Simulation summary

[r2SCAN meta-GGA] Nb–Ni–Ti–Zr glass (25 at.% Nb, 25 at.% Ni, 25 at.% Ti and 25 at.% Zr) (remark: a learned potential made the glass): mass density (ρ) = 7.02 g/cm^3
[r2SCAN meta-GGA] TiTa2Mn3 (P4/mmm): N(E_F) with SOC = 0.48 per eV per atom, cohesive energy including spin-orbit coupling = 5.02 eV per atom
[r2SCAN meta-GGA] Nb2WMo8 (C2/m): elastic stiffness C46 = -0.1 GPa
[HSE06 hybrid DFT] BaCo(CO3)F2 (P6_3): maximum magnitude of the atomic-sphere moment μ(Co) = 2.58 μ_B